r²SCAN+rVV10 gives tetragonal strontium perrhenate [I4/m, No. 87] a net magnetic moment per formula unit of 0.00 μB.
r²SCAN gives tetragonal CaEu2UN4 [I4/mmm, No. 139] a net moment of 14.0 μB per formula unit.
r²SCAN gives orthorhombic molybdenum boron carbide [Cmcm, No. 63] a net magnetic moment per formula unit of 0.00 μB.
r²SCAN predicts that Th6Mn23-type Zr6Fe23 [Fm-3m] has a magnetic moment of 50.44 μB per formula unit.
r²SCAN predicts that CsTa14W2Si16N40 [Amm2] (remark: the magnetic order is undecided) has a net moment per formula unit of 2.34 μB.
r²SCAN gives MnRu2As [Fm-3m] a total magnetic moment per formula unit of 0.00 μB.
GGA-PBEsol gives monoclinic Ag2Ge13O24 [P2_1/c, No. 14] a net magnetic moment per formula unit of 0.00 μB.
optB86b-vdW gives orthorhombic Al3PS3 [Pmm2, No. 25] a net moment of 0.00 μB per formula unit.